Calculated properties

r2SCAN meta-GGA predicts that Li15Pd4 (space group I-43d) has a unit cell volume of 1191 Å³ and a number of atoms in the cell of 76.
SevenNet-l3i5 (machine-learned potential) predicts that Cu₂MgSiO₄ (space group C2/m) has a cell volume (16 atoms) of 168.4 Å³.
GGA-PBEsol gives Au₂PBi (space group I4̄2d) a unit-cell volume of 374.2 Å³, a number of formula units Z of 4 and a volume per atom of 23.39 Å³.
r2SCAN meta-GGA gives Li₂Si₃S (space group R3m) a volume of the unit cell (hexagonal axes) of 643.7 Å³ and a number of formula units Z of 6.
r2SCAN meta-GGA predicts that Zr2TiNi3PdAs4 (space group Pm) has a volume of the unit cell of 177.0 Å³ and a number of atoms in the cell of 11.
r2SCAN meta-GGA gives HfAsS (space group Immm) a unit cell volume (12 atoms) of 226.2 Å³.
r2SCAN+U gives Na6VF8 (space group Fm-3m) a unit-cell volume of 778.8 Å³ and a number of formula units Z of 4.
MEAM (force field) predicts that MnCoNi2 (space group Pmmm) (remark: not the ground state) has a unit cell volume (Z = 1) of 45.27 Å³.
GGA-PBEsol gives InGa₂P₃ (space group Imm2) a volume of the conventional unit cell (Z = 2) of 260.6 Å³ and a volume per atom of 21.72 Å³.
r2SCAN meta-GGA predicts that Sc₁₀In₃Te₃ (space group P6̄2m) has a volume of the unit cell of 370.6 Å³ and a number of atoms in the cell of 16.
HSE06 hybrid DFT predicts that Cd₃Be₂Se₄Te (space group Imm2) has a volume of the conventional unit cell (20 atoms) of 489.6 Å³ and a volume per atom of 24.48 Å³.
SevenNet-0+D3(BJ) (machine-learned potential) gives BaYNO (space group Pca2₁) a conventional cell volume of 340.8 Å³ and a number of atoms in the cell of 16.
EAM (force field) predicts that TiCuAg₃Al (space group Amm2) has a cell volume V of 201.6 Å³ and a number of atoms in the cell of 12.
PET-MAD-S 1.6+D3(BJ) (machine-learned potential) gives HfTiS4 (space group P-3m1) a conventional cell volume of 124.5 Å³ and a number of atoms in the cell of 6.
GGA-PBEsol gives Zn₂LaAuTe₄ (space group P2/m) a cell volume of 209.9 Å³, a number of atoms in the cell of 8 and a volume per atom of 26.23 Å³.
r2SCAN+rVV10 predicts that RhVS4 (space group P-1) has a unit cell volume of 605.5 Å³ and a number of formula units Z of 6.